formula  space group  system  experiment  theory  remark  result
La2AgIn  P4/mmm, #123  -  -  r2SCAN meta-GGA  -  states at the Fermi level per eV per atom of its element (La 5d) 1.10; states at the Fermi level per eV per atom of its element (La 4f) 0.10; states at the Fermi level per eV per atom of its element (Ag 4d) 0.056; states at the Fermi level per eV per atom of its element (In 5s) 0.035; states at the Fermi level per eV per atom of its element (In 5p) 0.45
Pd3Zn3Si  R-3m, #166  -  -  r2SCAN meta-GGA  metallic, and in good metals electrons carry most of the heat  bulk over shear modulus 3.91; longitudinal sound speed 4.73 km/s; transverse sound speed 2.07 km/s; mean sound speed 2.33 km/s; Debye temperature 281 K; minimum lattice thermal conductivity 0.81 W/(m K)
Au3ScO6  P-1, #2  V_{Au} center, Wyckoff 1e, x = 0.5, y = 0.5, z = 0, equilibrated with the competing phases the compound would decompose into  -  r²SCAN with HSE06 band edges  further charges may be stable  formation energy with Fermi level in mid gap 3.69 eV
K2BeO2  P21/c, #14  -  -  r²SCAN + SOC  -  valence spin splitting 0.00 meV; valence spin splitting coefficient α 0.00 eV Å; conduction spin splitting 0.00 meV; conduction spin splitting coefficient α 0.00 eV Å
Ruddlesden-Popper Sr2HfO4  -  N_{O} center, direct coordinates 0 0.5 0, Wyckoff symbol 4c  -  r²SCAN with HSE06 band edges  further charges may be stable; The perfect crystal gains by a distortion that a defect or a carrier set off in another calculation, so it is probably unstable at 0 K, and these numbers are for the undistorted form  transition level below conduction band (+3/+2) 4.24 eV; transition level above valence band (+2/+1) 1.50 eV; transition level below conduction band (+2/+1) 3.77 eV; transition level above valence band (+1/0) 1.72 eV; transition level below conduction band (+1/0) 3.55 eV
CaMg6Lu  P-6m2, #187  -  -  MACE-MPA-0 (machine-learned potential)  -  formation energy -0.04 eV per atom
A15 Nb3Au(111)/fcc Co(111) junction  -  -  -  r²SCAN+rVV10  -  work of separation 4.01 J/m²; shortest distance across 2.39 Å; contact potential -1.19 eV
FeCo3Al2  P4/mmm, #123  (001) surface plane, top layer Al, then Co and Al  -  r2SCAN meta-GGA  -  work function 3.45 eV
Sc2Zn16Sn  R3m, #160  -  -  r2SCAN meta-GGA  -  mean Bader basin volume (Sc) 12.9 Å³; mean Bader basin volume (Zn) 15.3 Å³; mean Bader basin volume (Sn) 23.5 Å³
Sr2RuO5  Pnma, #62  -  -  HSE06 hybrid DFT  -  theoretical least direct gap 1.54 eV
Cu2CdGeSe2Te2  C2, #5  Fe_{Ge} center, 1-in-4 replacement  -  PBE0  -  theoretical widest gap near the Fermi level 0.725 eV; theoretical gap between filled and empty levels 0.000 eV; net spin moment of the cell 3.999 μB; largest spin moment on one atom 3.702 μB
Y4AlN3  P63/mmc  (10-10) surface, ending in Y2AlN2 over Y4N2  -  r2SCAN meta-GGA  -  tensile surface stress averaged over directions -0.7 N/m
33R-SiC  R3m, #160  (11-20) biaxial strain, ε = +1%  unstrained SiC (3C, F-43m): electronic permittivity 6.38 (298 K); unstrained SiC (moissanite, P63mc): refractive index 2.69 (single crystal)  DFT (PBEsol)  -  lowest optical phonon at the zone centre (negative if imaginary) 80.96 cm⁻¹; mean electronic relative permittivity 7.233; long-wavelength refractive index (mean over directions) 2.689
BaAuPuS3  Cmcm, #63  -  -  r2SCAN meta-GGA  -  mean Bader basin volume (Ba) 26.4 Å³; mean Bader basin volume (Au) 22.1 Å³; mean Bader basin volume (Pu) 19.9 Å³; mean Bader basin volume (S) 27.1 Å³
Ca2Ir3O8  R-3m  -  -  r2SCAN meta-GGA  -  states at Fermi level with spin-orbit coupling 0.43 per eV per atom; cohesive energy with spin-orbit coupling 5.20 eV/atom
La3EuO4Cl4  Pmm2, #25  151Eu Mössbauer spectrum  -  r2SCAN meta-GGA  -  isomer shift against EuF3 (Eu) 0.6 mm/s
LaZnGa  Imm2, #44  -  -  PET-OMat-S (machine-learned potential)  -  shear modulus (Hill average) 37.55 GPa; Young's modulus (Hill average) 90.79 GPa; Poisson's ratio (Hill average) 0.209; longitudinal speed of sound in a polycrystal 3.920 km/s; transverse speed of sound in a polycrystal 2.378 km/s; elastic Debye temperature 275.7 K
Zn4P6ON12  I-43m, #217  -  -  r2SCAN meta-GGA  -  energy above hull 0.0 meV/atom; cohesive energy 4.45 eV/atom; density 4.06 g/cm³
TmCoGa5  P4/mmm, #123  V_{Tm}× center, at the Tm-rich extreme  -  r2SCAN meta-GGA  -  unrelaxed formation energy 3.40 eV; change of net moment without 4f moments 0.0 μB
La3SbN  Cmmm  -  -  r²SCAN+rVV10  -  magnetic moment 0.00 μB per atom
ZrB12  Fm-3m, #225  (001) surface plane, 7.4 Å slab  -  optB88-vdW  -  work function 5.61 eV
ordered CuBSe0.5S1.5  C2, #5  V_{Se} center  -  HSE06 hybrid DFT  -  transition level above valence band (+2/0) 0.66 eV; transition level below conduction band (+2/0) 1.91 eV; transition level above valence band (0/-1) 1.20 eV; transition level below conduction band (0/-1) 1.37 eV; transition level above valence band (-1/-2) 1.95 eV; transition level below conduction band (-1/-2) 0.62 eV
AgCrTiS4  I212121, #24  -  -  r2SCAN meta-GGA  -  nearest neighbours (Ti–S) 2.39 Å; nearest neighbours (Cr–S) 2.43 Å; nearest neighbours (Ag–S) 2.44 Å
Mg2B24C  P-4n2  at 600 K  -  r2SCAN meta-GGA  -  cubic forces at classical thermal displacements percent of harmonic 17; four phonon percent of heat carrying phonons scattering 11; tunnelling percent of conductivity 24